First-principles data

Q: What does DFT-r2SCAN give for Ag2Ga2S3Te (C2)?
A: The d_NN(Ga–S) is 2.30 Å, the d_NN(Ag–S) is 2.55 Å and the d_NN(Ga–Te) is 2.59 Å.

Task: estimate the DFT-r2SCAN result for CoGeMn (Ima2).
Answer: plasma energy ħω_p 2.55 eV, root mean square (RMS) electron velocity on the Fermi surface 3.44 ×10⁵ m/s, ρ·λ 32.0 ×10⁻¹⁶ Ω m², lowest plasma frequency ω_p 1.97 eV, ω_p,max 2.97 eV and resistivity × MFP along the best axis 23.2 ×10⁻¹⁶ Ω m²

Q: What does r2SCAN with HSE06 band edges give for Pm on Ti's site in TiGeO4 (P21/c) (remark: further charges may be stable)?
A: The emission linewidth at 300 K for electron capture by the 0 charge state is 0.70 eV.

Q: What does DFT-HSE06 give for a Si dopant on a N site in Hf2N2S (Immm) (remark: further charges may be stable)?
A: The charge-state transition level (3+/2+) referenced to the VBM is 1.55 eV, the charge-state transition level (3+/2+) under the CBM is 1.66 eV, the charge-state transition level (2+/−) referenced to the VBM is 1.84 eV and the charge-state transition level (2+/−) under the CBM is 1.36 eV.

Task: estimate the HSE12s+SOC result for Sb2AsS2 (C2/m).
Answer: calculated bandgap 0.56 eV

Task: estimate the DFT-r2SCAN result for InNi2Sc (P6_3/mmc).
Answer: scandium 3d occupation number per atom 1.9, normalized first moment of the occupied Sc 3d projected density of states about E_F -2.04 eV, nickel 3d occupation number per atom 8.9, normalized first moment of the occupied Ni 3d projected density of states about E_F -1.73 eV, indium 5s occupation number per atom 1.3 and normalized first moment of the occupied In 5s projected density of states about E_F -6.32 eV

Q: What does DFT-r2SCAN give for In5Sc4Y (P4/mmm)?
A: The ρλ figure of merit along the worst transport axis is 28.0 ×10⁻¹⁶ Ω m².

Q: What does r2SCAN+rVV10 give for MgMnO4Si olivine?
A: The average volume per atom is 10.9 Å3/atom.

Q: What does DFT-r2SCAN give for GeNi14V (P4/mmm)?
A: The vanadium 3d occupation number per atom is 3.9, the normalized first moment of the occupied V 3d projected density of states about E_F is -2.70 eV, the nickel 3d occupation number per atom is 8.8, the normalized first moment of the occupied Ni 3d projected density of states about E_F is -2.29 eV, the germanium 4s occupation number per atom is 1.5 and the normalized first moment of the occupied Ge 4s projected density of states about E_F is -10.30 eV.

Task: estimate the r2SCAN with HSE06 band edges result for a Ge dopant on a P site in P14Sr3 (P2_1/c) (site 4e at 0.38 0.71 0.73, in the growth that favours it most).
Answer: E_f(q = +1, E_F = E_VBM) 0.24 eV and E_f(q = -1, E_F = E_VBM) 1.94 eV

Q: What does DFT-r2SCAN give for Co3SiY2 (R-3m)?
A: The total magnetic moment per atom is 0.46 μ_B/atom.

Task: estimate the DFT-r2SCAN result for Zr7Bi (Fm-3m).
Answer: number of electrons outside the atoms per formula unit 0.03

Task: estimate the r2SCANh result for As2CsNa3Rb2 (R-3m).
Answer: calculated bandgap 0.92 eV

Task: estimate the DFT-r2SCAN result for the O 1s core level of wolframite-type MgMoO4 (P2/c) (reference: IrO2, in space group 136).
Answer: VBM-referenced binding energy (BE) 527.98 eV, chemical shift of the core level -2.02 eV, initial-state component of the XPS chemical shift -3.29 eV and screening correction to the initial-state core-level shift 1.27 eV

Task: estimate the r2SCAN+rVV10 with HSE06 band edges result for a Dy dopant on a Mg site in ordered MgTe0.5S0.5 (P3m1) (site 1a at 0 0 0, in the growth that favours it most) (remark: further charges may be stable).
Answer: midgap formation energy 0.07 eV

Q: What does DFT-r2SCAN give for Y16SnRu15O48 (P-1) (remark: the magnetic order is undecided)?
A: The maximum local magnetic moment is 0.60 μ_B, the spontaneous magnetization is 0.18 T, the abs((N_↑ − N_↓)/(N_↑ + N_↓)) at E_F is 100 % and the lowest energy among non-FM spin configurations, referenced to FM is 2 meV per magnetic atom.